Calculated properties

a calculation of effective masses (r2SCAN on HSE06+D3's structure, without spin-orbit coupling) predicts that Zn$_{2}$SeBr$_{2}$ in P$\bar{4}$m2 (remark: or more) has a hole mass in the heaviest direction of 50 mₑ. r2SCAN meta-GGA predicts that Na5TaO5 in C2/c has a hole mass in the heaviest direction of 36.63 mₑ, a holes' distance to the next band at their edge of 0.11 eV, an electrons' least distance to the next band, among the states near their edge of 0.89 eV, a holes' least distance to the next band, among the states near their edge of 0.00 eV, a distance from the electrons' edge to the other spin's of 0.00 eV and a distance from the holes' edge to the other spin's of 0.00 eV. r2SCAN+rVV10 gives Cs2TlSbI6 in Fm-3m a hole mass in the heaviest direction of 0.09 mₑ, a holes' distance to the next band at their edge of 1.67 eV, an electrons' least distance to the next band, among the states near their edge of 0.00 eV, a holes' least distance to the next band, among the states near their edge of 1.57 eV and a mean mass of the heavier carrier of 0.22 mₑ. r2SCAN+rVV10 predicts that NbOI$_{2}$ in C2 has a hole mass in the heaviest direction of 30.077 mₑ, a holes' distance to the next band at their edge of 0.22 eV and a mean electron mass within the layers of 0.59 mₑ. r2SCAN meta-GGA gives BiSr$_{2}$SbO$_{6}$ in P2$_{1}$/c a hole mass in the heaviest direction of 3.48 mₑ, a holes' distance to the next band at their edge of 0.00 eV, an electrons' least distance to the next band, among the states near their edge of 0.09 eV, a holes' least distance to the next band, among the states near their edge of 0.00 eV, a distance from the electrons' edge to the other spin's of 0.00 eV and a distance from the holes' edge to the other spin's of 0.00 eV. r2SCAN meta-GGA predicts that NaCuHfSe2S in Cmcm has a hole mass in the heaviest direction of 4.67 mₑ, a holes' distance to the next band at their edge of 0.35 eV, an electrons' least distance to the next band, among the states near their edge of 0.06 eV, a holes' least distance to the next band, among the states near their edge of 0.27 eV, a distance from the electrons' edge to the other spin's of 0.00 eV and a distance from the holes' edge to the other spin's of 0.00 eV. r2SCAN meta-GGA predicts that La2ThO4Te in P4/mmm has a hole mass in the heaviest direction of 19.85 mₑ, a holes' distance to the next band at their edge of 1.47 eV, an electrons' least distance to the next band, among the states near their edge of 0.31 eV, a holes' least distance to the next band, among the states near their edge of 0.00 eV, a distance from the electrons' edge to the other spin's of 0.00 eV and a distance from the holes' edge to the other spin's of 0.00 eV. r2SCAN+rVV10 gives ThAsBr in Pmmn (remark: or more) a hole mass in the heaviest direction of 50 mₑ. r2SCAN meta-GGA predicts that CdCN2 in I-4m2 has a hole mass in the heaviest direction of 1.50 mₑ, a holes' distance to the next band at their edge of 0.00 eV, a least vertical distance from the electrons' band to the next, near its edge of 3.81 eV and a holes' least distance to the next band, among the states near their edge of 0.00 eV. r2SCAN meta-GGA gives Bi2CdTa2O9 in I4/mmm a hole mass in the heaviest direction of 36.09 mₑ, a holes' distance to the next band at their edge of 0.48 eV, an electrons' least distance to the next band, among the states near their edge of 0.60 eV and a holes' least distance to the next band, among the states near their edge of 0.33 eV. r2SCAN+rVV10 predicts that cotunnite-type PbBr2 in Pnma has a hole mass in the heaviest direction of 1.26 mₑ, a holes' distance to the next band at their edge of 0.00 eV, an electrons' least distance to the next band, among the states near their edge of 0.28 eV, a holes' least distance to the next band, among the states near their edge of 0.00 eV, a mean mass of the heavier carrier of 1.01 mₑ and a ratio of the heavier carrier's mean mass to the lighter one's of 1.54. r2SCAN+rVV10 predicts that MgCd2TeO6 in P21/c has a hole mass in the heaviest direction of 5.02 mₑ, a holes' distance to the next band at their edge of 0.16 eV, an electrons' least distance to the next band, among the states near their edge of 2.41 eV, a holes' least distance to the next band, among the states near their edge of 0.02 eV, a distance from the electrons' edge to the other spin's of 0.00 eV and a distance from the holes' edge to the other spin's of 0.00 eV. r2SCAN meta-GGA gives defect pyrochlore NbTlO$_{3}$ a hole mass in the heaviest direction of 1.07 mₑ, a holes' distance to the next band at their edge of 0.00 eV, an electrons' least distance to the next band, among the states near their edge of 2.47 eV, a holes' least distance to the next band, among the states near their edge of 0.00 eV, a distance from the electrons' edge to the other spin's of 0.00 eV and a distance from the holes' edge to the other spin's of 0.00 eV. r2SCAN+rVV10 predicts that Na2ZrO3 in C2/c has a hole mass in the heaviest direction of 5.22 mₑ, a holes' distance to the next band at their edge of 0.09 eV, an electrons' least distance to the next band, among the states near their edge of 0.13 eV, a holes' least distance to the next band, among the states near their edge of 0.00 eV, a distance from the electrons' edge to the other spin's of 0.00 eV and a distance from the holes' edge to the other spin's of 0.00 eV. r2SCAN meta-GGA predicts that rhombohedral TaBiBa$_{2}$O$_{6}$ has a hole mass in the heaviest direction of 0.53 mₑ, a holes' distance to the next band at their edge of 1.90 eV, an electrons' least distance to the next band, among the states near their edge of 0.36 eV, a holes' least distance to the next band, among the states near their edge of 1.47 eV, a distance from the electrons' edge to the other spin's of 0.00 eV and a distance from the holes' edge to the other spin's of 0.00 eV. r2SCAN+rVV10 gives ScBiBr$_{6}$ in R$\bar{3}$ a hole mass in the heaviest direction of 3.16 mₑ, a holes' distance to the next band at their edge of 0.12 eV, an electrons' least distance to the next band, among the states near their edge of 0.30 eV, a holes' least distance to the next band, among the states near their edge of 0.02 eV, a mean mass of the heavier carrier of 2.33 mₑ and a ratio of the heavier carrier's mean mass to the lighter one's of 3.12. r2SCAN+rVV10 predicts that GaS in C2/m has a hole mass in the heaviest direction of 4.27 mₑ, a holes' distance to the next band at their edge of 1.25 eV, an electrons' least distance to the next band, among the states near their edge of 0.49 eV, a holes' least distance to the next band, among the states near their edge of 1.09 eV and a mean hole mass within the layers of 0.29 mₑ. a calculation of effective masses (r2SCAN on HSE06's structure, without spin-orbit coupling) predicts that CuZn4PS3 in P3m1 (remark: or more) has a hole mass in the heaviest direction of 50 mₑ. r2SCAN meta-GGA predicts that InKO$_{2}$ in R$\bar{3}$m has a hole mass in the heaviest direction of 5.65 mₑ, a holes' distance to the next band at their edge of 0.14 eV, an electrons' least distance to the next band, among the states near their edge of 3.68 eV, a holes' least distance to the next band, among the states near their edge of 0.00 eV, a distance from the electrons' edge to the other spin's of 0.00 eV and a distance from the holes' edge to the other spin's of 0.00 eV. r2SCAN meta-GGA gives PbInBr3 in R-3 a hole mass in the heaviest direction of 1.66 mₑ, a density-of-states mass of the holes of 1.40 mₑ, a holes' distance to the next band at their edge of 0.40 eV, a holes' least distance to the next band, among the states near their edge of 0.21 eV, a ratio of the heavier carrier's mean mass to the lighter one's of 1.26 and a mean mass of the heavier carrier of 1.21 mₑ. r2SCAN+rVV10 gives LiBaSb in Pnma a hole mass in the heaviest direction of 0.84 mₑ, a holes' distance to the next band at their edge of 0.09 eV, an electrons' least distance to the next band, among the states near their edge of 0.32 eV, a holes' least distance to the next band, among the states near their edge of 0.03 eV and a mean mass of the heavier carrier of 0.51 mₑ. r2SCAN+rVV10 gives In$_{5}$Tl$_{3}$Se$_{8}$ in P422 a hole mass in the heaviest direction of 1.86 mₑ, a holes' distance to the next band at their edge of 1.20 eV, an electrons' least distance to the next band, among the states near their edge of 1.03 eV, a holes' least distance to the next band, among the states near their edge of 1.07 eV and a mean mass of the heavier carrier of 0.47 mₑ. r2SCAN+rVV10 predicts that BiI3-type VBr$_{3}$ has a hole mass in the heaviest direction of 8.48 mₑ, a holes' distance to the next band at their edge of 0.11 eV, an electrons' least distance to the next band, among the states near their edge of 0.00 eV and a holes' least distance to the next band, among the states near their edge of 0.00 eV. r2SCAN+rVV10 gives ThRhBi in F-43m a hole mass in the heaviest direction of 0.34 mₑ, a holes' distance to the next band at their edge of 0.00 eV, an electrons' least distance to the next band, among the states near their edge of 0.45 eV, a holes' least distance to the next band, among the states near their edge of 0.00 eV and a mean mass of the heavier carrier of 0.34 mₑ.